We ran r²SCAN on Mo2ZrCdS6 (space group #176) and found that its unit cell volume (Z = 2) is 401.0 Å³.
We ran r²SCAN on V4Eu3LaO16 (space group #21) and found that its unit cell volume is 683.5 Å³ and its number of atoms in the cell is 48.
When Sr3K2Si8 (space group #166) is calculated with r²SCAN, the volume of the unit cell (hexagonal axes) is 1339 Å³ and the number of atoms in the cell is 39.
We ran r2SCAN+rVV10 on ZnBa2Se3 (space group #62) and found that its volume of the conventional unit cell is 707.3 Å³ and its number of formula units Z is 4.
When LiHAt (space group #12) is calculated with r2SCAN+rVV10, the cell volume V is 327.1 Å³ and the number of formula units Z is 4.
When Ac2YBaSbTe3 (space group #123) is calculated with r2SCAN+rVV10, the unit cell volume is 292.7 Å³ and the number of formula units Z is 1.
When GdZnSi (space group I41md) is calculated with r²SCAN, the cell volume V is 240.2 Å³, the number of formula units Z is 4 and the volume per atom is 20.02 Å³.
When ZnHg3CdTe5 (space group #160) is calculated with r2SCAN+SOC, the unit-cell volume (hexagonal axes) is 1015 Å³ and the number of formula units Z is 3.
We ran EAM (force field) on ω-Ta (space group P6/mmm) and found that its unit-cell volume is 52.28 Å³ and its number of atoms in the cell is 3.
We ran HSE06 on Al2Ga3AsP3Sb (space group #5) and found that its cell volume V is 899.4 Å³, its number of formula units Z is 4 and its volume per atom is 22.49 Å³.
We ran revPBE on Li2TaNbO6 (space group R3) and found that its conventional cell volume (hexagonal axes) is 334.6 Å³, its number of atoms in the cell is 30 and its volume per atom is 11.15 Å³.
We ran HSE06 on CuNiMn (space group #107) and found that its conventional cell volume (6 atoms) is 77.37 Å³.